First-principles data

## ordered Hf0.2Ti0.8S0.8Se1.2 (space group #156)
rVV10 results
volume of the unit cell: 329.0 Å³
number of atoms in the cell: 15
volume per atom: 21.93 Å³

## Al3Ga2BSb5As (space group #8)
DFT (PBEsol) results
unit cell volume (24 atoms): 620.1 Å³

## ZrSi3C2Ge2 (space group #156)
SevenNet-0 (machine-learned potential) results
conventional cell volume (8 atoms): 123.4 Å³
volume per atom: 15.43 Å³

## Sc3Sb2Te (space group #164)
r2SCAN meta-GGA results
cell volume V: 153.2 Å³
number of formula units Z: 1
volume per atom: 25.53 Å³

## In2Pd4La (space group #139)
MACE-MPA-0 (machine-learned potential) results
unit cell volume (14 atoms): 279.0 Å³

## Sn3Ge3Si4 (space group #44)
DFT (PBE) results
cell volume V: 514.2 Å³
number of formula units Z: 2

## AuCuAg7 (space group #8)
HISS results
volume of the conventional unit cell: 307.8 Å³
number of atoms in the cell: 18

## Ru6CrV5 (space group #65)
r2SCAN meta-GGA results
conventional cell volume: 322.6 Å³
number of atoms in the cell: 24
volume per atom: 13.44 Å³

## InZnAsTe (space group #160)
DFT-LDA results
unit-cell volume (hexagonal axes): 334.2 Å³
number of atoms in the cell: 12

## ordered Cd0.2Mg0.8S0.8Te0.1Se0.1 (space group #6)
DFT (PBEsol) results
cell volume V: 485.5 Å³
number of atoms in the cell: 20

## Ag4Y3 (space group #148)
r2SCAN meta-GGA results
unit-cell volume (hexagonal axes, 42 atoms): 968.1 Å³
volume per atom: 23.05 Å³

## PbSn2S3 (space group P-3m1)
PET-MAD-S 1.6 (machine-learned potential) results
volume of the unit cell: 152.8 Å³
number of atoms in the cell: 6